First-principles data

scandium tantalate (ScTaO$_4$) (#30), vanadium on the scandium site, at the defect's most favorable μ limit; r²SCAN with HSE06 band edges (remark: further charges may be stable); charge-state +2 formation energy (E$_F$ at the VB maximum) -4.89 eV; charge-state +1 formation energy (E$_F$ at the VB maximum) -2.66 eV; charge-state 0 formation energy (E$_F$ at the VB maximum) 0.22 eV; charge-state -1 formation energy (E$_F$ at the VB maximum) 4.43 eV
scheelite zirconium germanate, native zirconium interstitial, at the defect's most favorable μ limit; r²SCAN with HSE06 band edges (remark: further charges may be stable); charge-state +4 formation energy (E$_F$ at the VB maximum) -6.99 eV
W$_3$Se$_4$S$_2$ (#187), fluorine on the selenium site, 2g site at (0, 0, 0.4), under growth conditions most favorable to the defect; r²SCAN+rVV10 with HSE06 band edges (remark: further charges may be stable; The perfect crystal gains by a distortion that a defect or a carrier set off in another calculation, so it is probably unstable at 0 K, and these numbers are for the undistorted form); charge-state +1 formation energy (E$_F$ at the VB maximum) 0.88 eV; charge-state -1 formation energy (E$_F$ at the VB maximum) 3.39 eV
ZnAlON (#26), fluorine on the oxygen site, Δμ from equilibrium with the host's decomposition products; r²SCAN with HSE06 band edges; charge-state 0 formation energy (E$_F$ at the VB maximum) 2.16 eV; charge-state -1 formation energy (E$_F$ at the VB maximum) 6.29 eV
titanium dioxide-II, nitrogen on the oxygen site, at the defect's most favorable μ limit; r²SCAN with HSE06 band edges (remark: further charges may be stable); charge-state +3 formation energy (E$_F$ at the VB maximum) -2.82 eV; charge-state +2 formation energy (E$_F$ at the VB maximum) -0.96 eV; charge-state +1 formation energy (E$_F$ at the VB maximum) 0.57 eV; charge-state 0 formation energy (E$_F$ at the VB maximum) 2.42 eV; charge-state -1 formation energy (E$_F$ at the VB maximum) 4.17 eV
palladium tetrafluoride (PdF$_4$) (#43), lithium at an interstitial site, Δμ from equilibrium with the host's decomposition products; r²SCAN with HSE06 band edges (remark: further charges may be stable); charge-state +1 formation energy (E$_F$ at the VB maximum) -1.13 eV
Ge$_2$ON$_2$ (#36), native oxygen interstitial, Δμ from equilibrium with the host's decomposition products; r²SCAN with HSE06 band edges (remark: further charges may be stable); charge-state 0 formation energy (E$_F$ at the VB maximum) 3.82 eV; charge-state -1 formation energy (E$_F$ at the VB maximum) 6.70 eV; charge-state -2 formation energy (E$_F$ at the VB maximum) 9.20 eV
Rb$_2$SrThS$_4$ (#10), fluorine on the sulfur site, 2m position, fractional coordinates 0.26, 0, 0.7, growth conditions minimizing the defect's E$_f$; r²SCAN+rVV10 with HSE06 band edges (remark: further charges may be stable); charge-state +1 formation energy (E$_F$ at the VB maximum) -2.23 eV; charge-state 0 formation energy (E$_F$ at the VB maximum) 0.63 eV
HgCdTe$_2$ (#156), hydrogen at an interstitial site, at the defect's most favorable μ limit; r²SCAN+rVV10 with HSE06 band edges; charge-state +1 formation energy (E$_F$ at the VB maximum) 1.07 eV; charge-state 0 formation energy (E$_F$ at the VB maximum) 1.68 eV; charge-state -1 formation energy (E$_F$ at the VB maximum) 2.87 eV
MgScGaO$_4$ (#74), zinc on the scandium site, at the defect's most favorable μ limit; r²SCAN with HSE06 band edges (remark: further charges may be stable); charge-state 0 formation energy (E$_F$ at the VB maximum) 1.16 eV; charge-state -1 formation energy (E$_F$ at the VB maximum) 2.69 eV
BeZnGe2As4 (I-42m), Be vacancy, in the growth that favours it most; r²SCAN with HSE06 band edges (remark: further charges may be stable); charge-state 0 formation energy (E$_F$ at the VB maximum) 1.80 eV; charge-state -1 formation energy (E$_F$ at the VB maximum) 1.96 eV
AuGeAs (#5), hydrogen at an interstitial site, at the defect's most favorable μ limit; r²SCAN with HSE06 band edges; charge-state +1 formation energy (E$_F$ at the VB maximum) 1.28 eV; charge-state 0 formation energy (E$_F$ at the VB maximum) 1.73 eV; charge-state -1 formation energy (E$_F$ at the VB maximum) 2.83 eV